DFT results

Within HSE, pyrochlore La2O7Ti2 [Fd-3m] is found to have a total spin moment per formula unit of 0.00 μB.
FeRh4 [C2/m] was studied in r²SCAN, where its total spin moment per formula unit equals 0.00 μB.
alpha-SrCN2 [Pnma] was studied in r2SCAN+rVV10, where its total spin moment per formula unit equals 0.00 μB.
Within r2SCAN+rVV10, trigonal CF2HfTi [P3m1] is found to have a total spin moment per formula unit of 0.00 μB.